First-principles data

With DFT (r2SCAN), we obtain for BaCa2PdO5 (space group Immm) an interband threshold energy E_ib of 1.10 eV, an α_s (opaque sample) of 79 %, a visible light transmission (VLT) through a 10 nm film of 85 %, a hyperbolic window width of 0.00 eV and a mean interband ε″ (800–2500 nm) of 1.6.
With r2SCAN+rVV10, we obtain for WO2I2 (tungsten(VI) dioxydiiodide) (space group P4/mmm) an interband threshold energy E_ib of 0.83 eV, a negative of the ratio of the real to the imaginary part of the permittivity at 633 nm of 0.20, an α_s (opaque sample) of 59 %, a visible light transmission (VLT) through a 10 nm film of 44 %, a hyperbolic window width of 0.29 eV and a mean interband ε″ (800–2500 nm) of 5.5.
With r2SCAN+rVV10, we obtain for Si2Se (space group Cmcm) an interband threshold energy E_ib of 1.55 eV, an α_s (opaque sample) of 70 %, a visible light transmission (VLT) through a 10 nm film of 62 %, a hyperbolic window width of 0.00 eV and a mean interband ε″ (800–2500 nm) of 0.28.
Calculations on TbCu4In (space group F-43m) with DFT (r2SCAN) yield an interband threshold energy E_ib of 0.63 eV, a negative of the ratio of the real to the imaginary part of the permittivity at 633 nm of 0.48, an α_s (opaque sample) of 33 %, a visible light transmission (VLT) through a 10 nm film of 13 % and a mean interband ε″ (800–2500 nm) of 39.